First-principles data

With HISS, we obtain for the (110) facet of Hf3ZrC4 [P4/mmm] (9.2 Å film) (remark: doubtful: it includes the strain energy of another functional's geometry) a surface energy of 1.92 J/m2.
Calculations on CaScZn17 [R3m] with r²SCAN yield a reflectance (450 nm) of 68 %, a reflectance (550 nm) of 62 %, a reflectance (633 nm) of 58 % and a reflectance (650 nm) of 59 %.
With r2SCAN+rVV10 with HSE06 band edges, we obtain for TlSe (211) covered by Ba3P4 (110) a valence offset (film less substrate) of -0.0568 eV and a conduction offset (film less substrate) of 0.491 eV.
With r²SCAN, we obtain for PrGeSi [Imma] a nearest neighbours (Si–Si) of 2.38 Å, a nearest neighbours (Ge–Si) of 2.50 Å and a nearest neighbours (Pr–Ge) of 3.20 Å.
With r²SCAN, we obtain for Sr2NiPt3Ga4 [P-4m2] a states at Fermi level with spin-orbit coupling of 0.49 per eV per atom.
Calculations on Ba3Pt2Sb3 [Cmcm] with r2SCAN+rVV10 yield a permittivity at 633 nm (ε1) of 6.7 and a permittivity at 633 nm (ε2) of 15.
With r²SCAN, we obtain for Y4IrSi3 [Pmm2] a density of 5.99 g/cm³, an energy above competing phases of 43 meV/atom, a cohesive energy of 5.60 eV/atom and a states at Fermi level of 0.61 per eV per atom.
With r²SCAN, we obtain for AgCrTiS4 [P2/m] a computed least direct gap of 0.49 eV.
Calculations on HfTiCo2Sb2 [Pm] with r²SCAN yield a volume of 17.5 Å³/atom.
With r2SCAN+D4, we obtain for Ti2Nb4N3Cl5F [Cm] an exfoliation energy of 11.6 meV/Å².
With r2SCAN+rVV10, we obtain for Cs3KCd2Cl8 [P-3m1] a mean Bader basin volume (Cs) of 41.7 Å³, a mean Bader basin volume (K) of 18.9 Å³, a mean Bader basin volume (Cd) of 20.1 Å³ and a mean Bader basin volume (Cl) of 37.7 Å³.
Calculations on RbLi2BiCl6 [R-3] with r2SCAN+rVV10 yield a gap slope with pressure of 27.6 meV/GPa, a computed gap slope with log volume of -0.46 eV, a computed least direct gap slope with log volume of -0.33 eV and a hydrostatic bulk modulus of 16.5 GPa.
Calculations on Na2In2SiS6 [Cc] with r²SCAN yield an elastic constant (C44) of 9.4 GPa, an elastic constant (C55) of 14.4 GPa, an elastic constant (C66) of 14.8 GPa, an elastic constant (C15) of -1.7 GPa, an elastic constant (C25) of -0.3 GPa and an elastic constant (C35) of -4.3 GPa.
Calculations on NaBrO4·H2O [C2/c] with r²SCAN yield a shear modulus of 8.4 GPa, a Young's modulus of 21.7 GPa, a Poisson ratio of 0.29, a density of 2.63 g/cm³, a hydrostatic bulk modulus of 16.6 GPa and a universal anisotropy index of 0.33.
With r2SCAN+rVV10, we obtain for FrAuI2Cl [I4/mmm] a formation energy of -0.96 eV/atom.
With HSE06, we obtain for Rb2LiVCl6 [C2/m] a sizes of the largest moments within atomic spheres (V) of 1.74 μB.
Calculations on interstitial O in amorphous La2O3 (mean over sites, Fermi level at the valence band's top, against O2 molecules) with r²SCAN (remark: the same calculation in HSE06 failed its lab check; a learned potential made the glass) yield a formation energy (charge +1) of -0.48 eV, a formation energy (charge 0) of -0.25 eV, a formation energy (charge -1) of 0.78 eV and a formation energy (charge -2) of 1.22 eV.
Calculations on cubic lanthanum aluminate [Pm-3m] with r2SCAN, of the electrons alone, at long wavelengths yield a birefringence of 0.000 and a refractive index of 2.110. In the lab, LaAlO3 (R-3c) shows a refractive index of 2 (single crystal, at 611 nm).
With r2SCAN+rVV10, we obtain for BaPb2(BO3)2 [P-3] a distance to the next valence band of 0.19 eV.
Calculations on the crystalline Al3Mo/a-HfSiO4 interface with r²SCAN (remark: a learned potential made the glass) yield a work function of the parted electrode of 4.301 eV and a unrelaxed work of separation of 1.120 J/m².
Calculations on LuCuB5O10 [Ibam] with r²SCAN yield a formation energy of -2.58 eV/atom.
With r2SCAN+rVV10, we obtain for Sc4As2O [I4/mmm] a net magnetic moment of 0.00 μB/atom.
Calculations on NaBO2 [Cmc21] (+3% uniaxial strain along [010]) with HSE06 yield a longest distance from Na to its first shell of neighbours of 2.389 Å and a mean transverse strain of -1.780 %.
Calculations on Sr2Ru2As2N [C2/m] with r²SCAN yield a resistivity times mean free path along worst axis of 76.8 ×10⁻¹⁶ Ω m².
Calculations on B vacancy in SrMgB2O5 [P21/c] (site 4e at 0.18 0.09 0.43) with r2SCAN with HSE06 band edges yield a zero phonon line (hole capture at charge -2) of 3.70 eV, a relaxation energy (hole capture at charge -2) of 2.49 eV, a mean phonon energy (hole capture at charge -2) of 29 meV, a lower bound on the Huang Rhys factor (hole capture at charge -2) of 86.8, a classical barrier to nonradiative capture (hole capture at charge -2) of 0.15 eV and an emission peak if radiative (hole capture at charge -2) of 1.21 eV.
With r²SCAN, we obtain for K3MnCrO8 [R3m] a mean electron effective mass of 35.00 m_e.
Calculations on Ca3CrN4 [Pmn21] with r²SCAN (remark: elastically unstable) yield an elastic constant (C11) of 137 GPa, an elastic constant (C12) of 104 GPa, an elastic constant (C13) of 67.9 GPa, an elastic constant (C22) of 148 GPa, an elastic constant (C23) of 65.8 GPa and an elastic constant (C33) of 111 GPa.
With the Bethe-Salpeter equation (on r2SCAN's bands), we obtain for Cs2PtC18H18Cl6 [P-3m1] a binding energy of the lowest singlet exciton by the Bethe-Salpeter equation of 0.614 eV, a separation of the lowest singlet from the first that isn't dark of 614 meV and a height of the lowest singlet exciton above the lowest triplet of 343.1 meV.
Calculations on Ba2IrPdAl4 [Amm2] with r²SCAN yield a formation energy of -0.66 eV/atom.
With r2SCAN+rVV10, we obtain for K6CoSe4 [P63mc] an electrons per atom (filled shells, K 3p) of 6.0, a band centre from the valence band top (filled shells, K 3p) of -13.97 eV, an electrons per atom (filled shells, Co 3d) of 7.5, a band centre from the valence band top (filled shells, Co 3d) of -2.11 eV, an electrons per atom (filled shells, Se 4p) of 5.3 and a band centre from the valence band top (filled shells, Se 4p) of -1.44 eV.
With r2SCAN+rVV10 with HSE06 band edges, we obtain for Sb2TeSe2 (0001) covered by CaGe2O5 (100) a valence offset (film less substrate) of -3.50 eV and a conduction offset (film less substrate) of 0.668 eV.
Calculations on a (100)-oriented slab of Nb4SiBi2 (about 10 Å thick (on the ordered crystal's own axes), with V for the outermost Nb) with GGA-PBEsol yield a computed band gap of 0.00 eV.